DFT results

Crystal, Space group, Functional, Remark, Wavenumber shift per unit pressure of the highest-lying mode [cm-1/GPa], Grüneisen constant of the highest-frequency vibration, Lowest Grüneisen parameter among modes from 50 cm-1 upward, Bulk modulus B [GPa]
La3Ru8B6, "Fmmm, no. 69", r²SCAN, "In frozen waves, with the same functional and other k-points, the mode nearest to the one at 38i cm⁻¹ lies at 5, so that frequency is doubtful", 5.2, 1.63, -2.1, 197
Ag2ZnSiTe4, I-42m, r²SCAN+rVV10, -, 7.2, 1.03, -0.5, 50
Cu2CdSnSe2S2, "Fmm2, no. 42", r²SCAN, -, 7.1, 1.49, -2.3, 66
Cr4AlB6 MAB phase, -, r²SCAN, -, 5.4, 1.29, 0.93, 227